First-principles data

crystal; symmetry; functional; remark; result
GeSb2Te4; I-4m2; SevenNet-l3i5 (machine-learned potential); -; "volume of the unit cell 453.9 Å³; number of atoms in the cell 14; volume per atom 32.42 Å³"
C2 Si1 Ta1; P3m1, trigonal; SevenNet-0 (machine-learned potential); -; "volume of the unit cell (Z = 2) 97.92 Å³; volume per atom 12.24 Å³"
As4 Ga3 Li1 Zn1; I222, orthorhombic; HSEsol; -; "volume of the unit cell 368.8 Å³; number of formula units Z 2"
half-Heusler ScRhTe; -; r2SCANh; -; "volume of the unit cell (Z = 4) 245.2 Å³; volume per atom 20.43 Å³"
Ba1 Sb3; P2₁/c, monoclinic; vdW-DF-C09; -; "volume of the unit cell 552.2 Å³; number of atoms in the cell 16"
Fe1 K2 Mn2 S4; Ibam, orthorhombic; r2SCAN+rVV10; -; "volume of the unit cell (36 atoms) 793.1 Å³; volume per atom 22.03 Å³"
Br6 H1 Os1; C2/m, monoclinic; LDA; doubtful; volume of the unit cell (Z = 2) 352.0 Å³
Mg2SnSe4; Pnma; r²SCAN; -; "volume of the unit cell 709.8 Å³; number of atoms in the cell 28"
Cd4 Hg2 S3 Se3; P3m1, trigonal; LDA; -; "volume of the unit cell 308.1 Å³; number of formula units Z 1"
ordered Ta₀.₅Nb₀.₅C; C2/m, monoclinic; PBEsol; -; volume of the unit cell (24 atoms) 263.7 Å³
Al1 As1 In3 P3; Cm, monoclinic; PET-OMAD-S (machine-learned potential); -; "volume of the unit cell 394.6 Å³; number of formula units Z 2"
LaPdZn2Al; Imm2; PET-OMat-S (machine-learned potential); -; volume of the unit cell (10 atoms) 200.6 Å³
Ca4 H12 Rh3; Im3̄m, cubic; r2SCAN+rVV10; -; "volume of the unit cell 378.9 Å³; number of atoms in the cell 38"
Ba3 C1 S1; C2/m, monoclinic; r²SCAN; -; "volume of the unit cell 817.2 Å³; number of atoms in the cell 20"
Mn3 Mo1 S4; P4̄3m, cubic; PBEsol; doubtful; volume of the unit cell (8 atoms) 150.7 Å³
LiPt3B; P-62m; r²SCAN; -; "volume of the unit cell 197.1 Å³; number of atoms in the cell 15"
Nd2 Si3 Zn1; P6/mmm, hexagonal; r²SCAN; -; "volume of the unit cell 246.8 Å³; number of atoms in the cell 12"
Au14 In1 Sb1; Amm2, orthorhombic; r²SCAN; -; volume of the unit cell (Z = 2) 587.5 Å³
Ag1 H6 Rb2 Rh1; P3̄m1, trigonal; r2SCAN+D3(BJ)-ATM; -; volume of the unit cell (10 atoms) 159.3 Å³
Mo1 O6 W1; R3m, rhombohedral; PBEsol; -; "volume of the unit cell (hexagonal axes) 335.8 Å³; number of formula units Z 3"
Be1 Mo1 N2; R3m, rhombohedral; r2SCAN+rVV10; -; "volume of the unit cell (hexagonal axes) 105.0 Å³; number of formula units Z 3; volume per atom 8.750 Å³"
La2 Pd1 Rh3 Sn2; P3m1, trigonal; r²SCAN; -; "volume of the unit cell 171.4 Å³; number of formula units Z 1; volume per atom 21.43 Å³"
H3 Hf3 I3 Se1 Te2; Cm, monoclinic; r2SCAN+D3(BJ); -; volume of the unit cell (Z = 2) 530.2 Å³
Mg1 Sn3 Sr1; I4̄m2, tetragonal; r²SCAN; -; "volume of the unit cell (10 atoms) 298.0 Å³; volume per atom 29.80 Å³"
Ir1 Mg1 Sn2; Cmcm, orthorhombic; r²SCAN; -; "volume of the unit cell 326.5 Å³; number of atoms in the cell 16"
Hf2 In1 P1; P6₃/mmc, hexagonal; PBEsol; -; "volume of the unit cell (Z = 2) 161.0 Å³; volume per atom 20.13 Å³"
SrGa₂ (strontium digallide); I4₁/amd, tetragonal; PBEsol; -; "volume of the unit cell 293.1 Å³; number of atoms in the cell 12; volume per atom 24.43 Å³"
ordered PbCdSe₀.₅Te₁.₅; I4/mmm, tetragonal; PBEsol; -; "volume of the unit cell 461.8 Å³; number of atoms in the cell 16"
LiSr(O2)3; R-3; PBE; -; "volume of the unit cell (hexagonal axes) 284.2 Å³; number of atoms in the cell 24"
Hf1 La3 Pd12; P4/mmm, tetragonal; r²SCAN; -; "volume of the unit cell (16 atoms) 285.1 Å³; volume per atom 17.82 Å³"
lacunar spinel GaNb₄S₈; -; PBE0; -; "volume of the unit cell 994.8 Å³; number of formula units Z 4; volume per atom 19.13 Å³"
Cu16Cd7SnSi8Se24S8; Cm; HSEsol; -; volume of the unit cell (128 atoms) 2712 Å³